DFT results

Valence-band holes in Ca(BF₄)₂ in C2/m was studied in HSE06 + SOC (remark: The holes are so heavy that they may hop rather than move in bands, which the calculation assumes), where its 300 K Seebeck coefficient when doped to 1e+18 carriers per cubic centimeter equals 817 uV/K, its 300 K Seebeck coefficient when doped to 1e+19 carriers per cubic centimeter equals 619 uV/K, its 300 K Seebeck coefficient when doped to 1e+20 carriers per cubic centimeter equals 421 uV/K and its 300 K Seebeck coefficient when doped to 1e+21 carriers per cubic centimeter equals 225 uV/K.
Within r²SCAN + SOC, conduction electrons in Ca₄Bi₂O₉ in P3̄c1 is found to have a 300 K Seebeck coefficient when doped to 1e+18 carriers per cubic centimeter of -407 uV/K, a 300 K Seebeck coefficient when doped to 1e+19 carriers per cubic centimeter of -218 uV/K and a 300 K Seebeck coefficient when doped to 1e+20 carriers per cubic centimeter of -75 uV/K.
Holes in CdI2-type MgI2 in P-3m1 was studied in HSE06 + SOC, where its 300 K Seebeck coefficient when doped to 1e+18 carriers per cubic centimeter equals 563 uV/K, its 300 K Seebeck coefficient when doped to 1e+19 carriers per cubic centimeter equals 367 uV/K, its 300 K Seebeck coefficient when doped to 1e+20 carriers per cubic centimeter equals 190 uV/K and its 300 K Seebeck coefficient when doped to 1e+21 carriers per cubic centimeter equals 60 uV/K.
Within r²SCAN + SOC, valence-band holes in Rh₃InSnSe₂ in R3̄m (remark: The undoped crystal's own electrons and holes change the coefficient by 10 μV/K or more up to 10²⁰ per cm³ at 300 K, up to 10²¹ at 600 K and up to 10²¹ at 900 K, and the second set's often at heavier doping and lower temperature too. Those values, of which some even have their sign reversed, hang on the overlap, and on giving electrons and holes the same relaxation time. r2SCAN can close a real gap. HSE06 gives these bands no gap) is found to have a 300 K Seebeck coefficient when doped to 1e+18 carriers per cubic centimeter of -17 uV/K, a 300 K Seebeck coefficient when doped to 1e+19 carriers per cubic centimeter of -17 uV/K, a 300 K Seebeck coefficient when doped to 1e+20 carriers per cubic centimeter of -15 uV/K and a 300 K Seebeck coefficient when doped to 1e+21 carriers per cubic centimeter of 21 uV/K.
Within r²SCAN + SOC, valence-band holes in CdBeS₂ in P4̄m2 is found to have a 300 K Seebeck coefficient when doped to 1e+18 carriers per cubic centimeter of 547 uV/K, a 300 K Seebeck coefficient when doped to 1e+19 carriers per cubic centimeter of 352 uV/K, a 300 K Seebeck coefficient when doped to 1e+20 carriers per cubic centimeter of 173 uV/K and a 300 K Seebeck coefficient when doped to 1e+21 carriers per cubic centimeter of 51 uV/K.
Conduction electrons in CuAlBr₄ in P4̄2c was studied in r²SCAN + SOC, where its 300 K Seebeck coefficient when doped to 1e+18 carriers per cubic centimeter equals -351 uV/K, its 300 K Seebeck coefficient when doped to 1e+19 carriers per cubic centimeter equals -167 uV/K and its 300 K Seebeck coefficient when doped to 1e+20 carriers per cubic centimeter equals -47 uV/K.
Conduction electrons in Sr₂GeTe₂S₂ in P2₁/m was studied in r²SCAN + SOC (remark: The undoped crystal's own electrons and holes change the coefficient by 10 μV/K or more up to 10¹⁹ per cm³ at 900 K, and the second set's often at heavier doping and lower temperature too. Those values hang on the gap, and on giving electrons and holes the same relaxation time. r2SCAN usually makes a gap too narrow. HSE06 gives these bands a gap of 0.99 eV), where its 300 K Seebeck coefficient when doped to 1e+18 carriers per cubic centimeter equals -420 uV/K, its 300 K Seebeck coefficient when doped to 1e+19 carriers per cubic centimeter equals -228 uV/K, its 300 K Seebeck coefficient when doped to 1e+20 carriers per cubic centimeter equals -78 uV/K and its 300 K Seebeck coefficient when doped to 1e+21 carriers per cubic centimeter equals -35 uV/K.
Within HSE06 + SOC, valence-band holes in Ba₂ZnSbP in P2₁/m is found to have a 300 K Seebeck coefficient when doped to 1e+18 carriers per cubic centimeter of 380 uV/K, a 300 K Seebeck coefficient when doped to 1e+19 carriers per cubic centimeter of 196 uV/K and a 300 K Seebeck coefficient when doped to 1e+20 carriers per cubic centimeter of 71 uV/K.
Within r²SCAN + SOC, conduction electrons in RbLaNb₂O₇ in Imma is found to have a 300 K Seebeck coefficient when doped to 1e+18 carriers per cubic centimeter of -549 uV/K, a 300 K Seebeck coefficient when doped to 1e+19 carriers per cubic centimeter of -351 uV/K, a 300 K Seebeck coefficient when doped to 1e+20 carriers per cubic centimeter of -154 uV/K and a 300 K Seebeck coefficient when doped to 1e+21 carriers per cubic centimeter of -22 uV/K.
Electrons in HfTiO4 in I-4m2 was studied in r²SCAN + SOC, where its 300 K Seebeck coefficient when doped to 1e+18 carriers per cubic centimeter equals -567 uV/K, its 300 K Seebeck coefficient when doped to 1e+19 carriers per cubic centimeter equals -370 uV/K, its 300 K Seebeck coefficient when doped to 1e+20 carriers per cubic centimeter equals -183 uV/K and its 300 K Seebeck coefficient when doped to 1e+21 carriers per cubic centimeter equals -38 uV/K.
Within HSE06 + SOC, electrons in RbCdAuS2 in Pcca is found to have a 300 K Seebeck coefficient when doped to 1e+18 carriers per cubic centimeter of -441 uV/K, a 300 K Seebeck coefficient when doped to 1e+19 carriers per cubic centimeter of -247 uV/K and a 300 K Seebeck coefficient when doped to 1e+20 carriers per cubic centimeter of -84 uV/K.
Holes in TlPt2Se3 in P-3m1 was studied in r²SCAN + SOC (remark: The undoped crystal's own electrons and holes change the coefficient by 10 μV/K or more up to 10¹⁸ per cm³ at 600 K and up to 10¹⁹ at 900 K, and the second set's often at heavier doping and lower temperature too. Those values hang on the gap, and on giving electrons and holes the same relaxation time. r2SCAN usually makes a gap too narrow. HSE06 gives these bands a gap of 0.92 eV), where its 300 K Seebeck coefficient when doped to 1e+18 carriers per cubic centimeter equals 495 uV/K, its 300 K Seebeck coefficient when doped to 1e+19 carriers per cubic centimeter equals 305 uV/K, its 300 K Seebeck coefficient when doped to 1e+20 carriers per cubic centimeter equals 146 uV/K and its 300 K Seebeck coefficient when doped to 1e+21 carriers per cubic centimeter equals 52 uV/K.
Valence-band holes in Sr₆SeS₅ in C2/m was studied in HSE06 + SOC, where its 300 K Seebeck coefficient when doped to 1e+18 carriers per cubic centimeter equals 526 uV/K, its 300 K Seebeck coefficient when doped to 1e+19 carriers per cubic centimeter equals 329 uV/K, its 300 K Seebeck coefficient when doped to 1e+20 carriers per cubic centimeter equals 151 uV/K and its 300 K Seebeck coefficient when doped to 1e+21 carriers per cubic centimeter equals 58 uV/K.
Within HSE06 + SOC, conduction electrons in BaSnS₂ in P2₁/c is found to have a 300 K Seebeck coefficient when doped to 1e+18 carriers per cubic centimeter of -521 uV/K, a 300 K Seebeck coefficient when doped to 1e+19 carriers per cubic centimeter of -326 uV/K, a 300 K Seebeck coefficient when doped to 1e+20 carriers per cubic centimeter of -153 uV/K and a 300 K Seebeck coefficient when doped to 1e+21 carriers per cubic centimeter of -45 uV/K.
Valence-band holes in Ag₂PbO₂ in C2/c was studied in r²SCAN + SOC, where its 300 K Seebeck coefficient when doped to 1e+18 carriers per cubic centimeter equals 632 uV/K, its 300 K Seebeck coefficient when doped to 1e+19 carriers per cubic centimeter equals 434 uV/K, its 300 K Seebeck coefficient when doped to 1e+20 carriers per cubic centimeter equals 240 uV/K and its 300 K Seebeck coefficient when doped to 1e+21 carriers per cubic centimeter equals 68 uV/K.
Within r²SCAN + SOC, conduction electrons in Cu₂ZnSnTe₃Se in Cm (remark: The undoped crystal's own electrons and holes change the coefficient by 10 μV/K or more up to 10¹⁹ per cm³ at 300 K, up to 10²⁰ at 600 K and up to 10²⁰ at 900 K, and the second set's often at heavier doping and lower temperature too. Those values, of which some even have their sign reversed, hang on the overlap, and on giving electrons and holes the same relaxation time. r2SCAN can close a real gap. HSE06 gives these bands a gap of 0.27 eV) is found to have a 300 K Seebeck coefficient when doped to 1e+18 carriers per cubic centimeter of 4 uV/K, a 300 K Seebeck coefficient when doped to 1e+19 carriers per cubic centimeter of -4 uV/K, a 300 K Seebeck coefficient when doped to 1e+20 carriers per cubic centimeter of -52 uV/K and a 300 K Seebeck coefficient when doped to 1e+21 carriers per cubic centimeter of -24 uV/K.